Computed values

monoclinic Mg₂O₄Sn (#12)
functional: DFT-r2SCAN
unit cell volume (Z = 2): 159.8 Å³
volume per atom: 11.41 Å³

trigonal S₇Sn₃TeZr (#156)
functional: rev-vdW-DF2
unit cell volume: 288.5 Å³
number of atoms in the cell: 12